Computed values

PBEsol gives MgS (Pmmn) a lowest optical phonon at the zone centre (negative if imaginary) of 54.70 cm⁻¹, a mean linear thermal expansion coefficient at 300 K of 2.745 10⁻⁶/K, a mean Grüneisen parameter at 300 K of 0.218, a heat capacity at constant pressure at 300 K of 43.96 J/(mol K) and an entropy at 298.15 K of 53.72 J/(mol K). As measured, MgS (Fm-3m) has a heat capacity of 45.6 J/(mol K) (298 K) and a standard entropy of 50.33 J/(mol K) (298.15 K). As measured, MgS (cubic, Fm-3m) has a linear thermal expansion coefficient of 14.6 10⁻⁶/K.

PET-OMAD-S (machine-learned potential) predicts that SrBi2O6 (P-31m) has a lowest optical phonon at the zone centre (negative if imaginary) of 80.84 cm⁻¹, a mean linear thermal expansion coefficient at 300 K of 9.636 10⁻⁶/K, a mean Grüneisen parameter at 300 K of 0.945, a heat capacity at constant pressure at 300 K of 184.50 J/(mol K) and an entropy at 298.15 K of 220.68 J/(mol K).

PET-OMAD-S (machine-learned potential) gives NaAlGe (F-43m, #216) a lowest optical phonon at the zone centre (negative if imaginary) of 236.2 cm⁻¹, a mean linear thermal expansion coefficient at 300 K of 20.58 10⁻⁶/K, a mean Grüneisen parameter at 300 K of 1.733, a heat capacity at constant pressure at 300 K of 71.61 J/(mol K) and an entropy at 298.15 K of 91.80 J/(mol K).

PBEsol predicts that Ga2AlP2As (Cm, #8) has a lowest optical phonon at the zone centre (negative if imaginary) of 87.72 cm⁻¹, a mean electronic relative permittivity of 10.53, a mean linear thermal expansion coefficient at 300 K of 4.176 10⁻⁶/K, a mean Grüneisen parameter at 300 K of 0.580, a heat capacity at constant pressure at 300 K of 131.82 J/(mol K) and an entropy at 298.15 K of 163.08 J/(mol K).